DFT results

formula, space group, functional, refractive index at 589 nm (at 3° from c), refractive index at 589 nm (nearly perpendicular to the bc plane), refractive index at 589 nm (along b)
ULi2Cs2S4, C2/m, r2SCAN+rVV10 shifted to the HSE06 gap, 2.04, 2.11, 2.25